Calculated properties

* Ba₃Ga₃TaSi₂O₁₄ (space group P321, trigonal), holes: HSE06 + SOC Seebeck coefficient at 600 K (doping 1e+18 per cm³) 766 μV/K, Seebeck coefficient at 600 K (doping 1e+19 per cm³) 568 μV/K, Seebeck coefficient at 600 K (doping 1e+20 per cm³) 370 μV/K, Seebeck coefficient at 600 K (doping 1e+21 per cm³) 174 μV/K
* DyIrGe₂ (space group Immm, orthorhombic): r²SCAN states at the Fermi level per eV per atom of its element (Dy 5d) 0.37, states at the Fermi level per eV per atom of its element (Ir 5d) 0.29, states at the Fermi level per eV per atom of its element (Ge 4s) 0.021, states at the Fermi level per eV per atom of its element (Ge 4p) 0.18
* Sr₂GaSbP (space group P2₁/m, monoclinic): r²SCAN+rVV10 states at Fermi level with spin-orbit coupling 0.44 per eV per atom
* TlPO₄ (space group I4̄, tetragonal): optB86b-vdW calculated band gap 2.10 eV
* ordered Hf₀.₅Zr₀.₅Fe (space group Fm3̄m, cubic): r²SCAN plasma frequency 4.01 eV, rms Fermi velocity 5.27 ×10⁵ m/s, resistivity times mean free path 16.9 ×10⁻¹⁶ Ω m²
* Y2PtAl6 (space group P-3m1): r²SCAN nearest neighbours (Pt–Al) 2.56 Å, nearest neighbours (Y–Al) 3.10 Å
* Nb3CrRu2 (space group Cmmm): r²SCAN mean Bader basin volume (Nb) 13.9 Å³, mean Bader basin volume (Cr) 13.1 Å³, mean Bader basin volume (Ru) 18.7 Å³
* Sr₅GeP₂ (space group P2₁2₁2₁, orthorhombic): r²SCAN formation energy -1.00 eV/atom
* Co₄Ni₅ (space group I4/m, tetragonal): r²SCAN plasma frequency 6.39 eV, rms Fermi velocity 4.26 ×10⁵ m/s, resistivity times mean free path 7.30 ×10⁻¹⁶ Ω m², lowest plasma frequency 5.92 eV, highest plasma frequency 7.25 eV, resistivity times mean free path along best axis 4.74 ×10⁻¹⁶ Ω m²
* Mn2Cu3Al (space group P4mm): PET-OMat-S (machine-learned potential) volume 12.8 Å³/atom
* NaSbBr2Cl4 (space group P42/m): r²SCAN+rVV10 shifted to the HSE06 gap refractive index at long wavelengths 1.90, electronic permittivity 3.61, refractive index at 589 nm 1.98, birefringence at long wavelengths 0.017, birefringence at 589 nm 0.016, Abbe number 12
* CrCoP (space group Pnma), Se substituting for P, 1 in 8: PBEsol+DMFT largest lasting moment of a d shell in the paramagnet 1.668 μB, largest instantaneous moment of a d shell 2.527 μB
* Mn3O2F4 (space group C2): r²SCAN+U magnetisation 1.43 T, spin polarisation at Fermi level 100 %
* PuPd₂Si₂ (space group I4/mmm, tetragonal): r²SCAN states at the Fermi level per eV per atom of its element (Pu 6d) 0.55, states at the Fermi level per eV per atom of its element (Pu 5f) 2.16, states at the Fermi level per eV per atom of its element (Pd 4d) 0.33, states at the Fermi level per eV per atom of its element (Si 3p) 0.32
* LiLa₂HO₃ (space group Immm, orthorhombic): r²SCAN (remark: without LO-TO splitting) highest zone-center phonon 1349 cm-1
* BaSr2O3 (space group P-3m1), N on O's site, site 2d at 1/3 2/3 0.82: HSE (remark: further charges may be stable) transition level above valence band (+2/+1) 1.14 eV, transition level below conduction band (+2/+1) 3.02 eV, transition level above valence band (+1/0) 1.24 eV, transition level below conduction band (+1/0) 2.92 eV
* HfN (space group P63/mmc), no spin: r²SCAN density 13.55 g/cm³, cohesive energy 7.34 eV/atom, states at Fermi level 0.167 per eV per atom [experiment: HfN (Fm-3m): density 14 g/cm³; HfN (NaCl type, Fm-3m): cohesive energy 8.03 eV per atom]
* CaMg5AlGa (space group C2/c): PET-MAD-S 1.6 (machine-learned potential) formation energy -0.14 eV/atom
* AuAg₂In (space group P4/mmm, tetragonal): GGA-PBEsol bulk modulus 116 GPa
* amorphous Ta₀.₃₇Hf₀.₃₆Sc₀.₂₇O₂.₀₅: r²SCAN+rVV10 (remark: a learned potential made the glass) electronic dielectric constant 4.27, static dielectric constant 18.8
* WIr2Co (space group P4/mmm): MACE-MPA-0 (machine-learned potential) volume 13.8 Å³/atom
* ScCd₂Sn (space group P4/mmm, tetragonal): r²SCAN permittivity at 633 nm (ε1) -13, permittivity at 633 nm (ε2) 27
* SrNiPuO₆ (space group C2/c, monoclinic): r²SCAN+U energy above hull 97 meV/atom, density 6.31 g/cm³, formation energy with spin-orbit coupling -2.334 eV/atom
* Ti₃Bi (space group P6₃/mmc, hexagonal): r²SCAN density 7.905 g/cm³, mean distance to the nearest neighbour 2.878 Å, lattice constant a 5.950 Å, lattice constant c 4.831 Å, mean distance from Bi to its 12 nearest neighbours 2.992 Å
* Y2InGa (space group P4/mmm): r²SCAN elastic constant (C11) 97.6 GPa, elastic constant (C12) 34.7 GPa, elastic constant (C13) 60.5 GPa, elastic constant (C33) 79.4 GPa, elastic constant (C44) 45.9 GPa, elastic constant (C66) 50.5 GPa
* Fm3̄m copper(110)/I4̄2m Cu₂CdGeTe₄(110) interface: r²SCAN+rVV10 (remark: this method failed a lab check: work of separation) work of separation 1.58 J/m²
* Mg₂InBi (space group Pmmn, orthorhombic): GGA-PBEsol lowest optical phonon at the zone centre (negative if imaginary) 27.53 cm⁻¹
* CeCoFe₂O₆ (space group Pnn2, orthorhombic): r²SCAN+U volume 12.0 Å³/atom
* CuCd₂F₆ (space group P4₂/mnm, tetragonal): r²SCAN+U energy above hull 57 meV/atom, density 5.40 g/cm³
* O'-form P₂O₅, H interstitial (Hᵢ), growth conditions giving the lowest defect formation energy: r²SCAN+rVV10 with HSE06 band edges formation energy with Fermi level in mid gap 1.20 eV
* V₆CrRh (space group Cmmm, orthorhombic): r²SCAN shear modulus 66.3 GPa, Young's modulus 177 GPa, Poisson ratio 0.34, density 7.38 g/cm³, hydrostatic bulk modulus 179 GPa
* NaGeSb (space group P6₃mc, hexagonal), biaxially strained by +2% in the (0001) plane: PET-OMat-S (machine-learned potential) (remark: without LO-TO splitting) highest zone-center phonon 212 cm-1